DFT results

## NbSe3 [P21/m]
r2SCAN+rVV10 results
plasma frequency along a: 0.91 eV
plasma frequency along b: 2.84 eV
plasma frequency along c: 0.55 eV
highest plasma frequency of any direction: 2.84 eV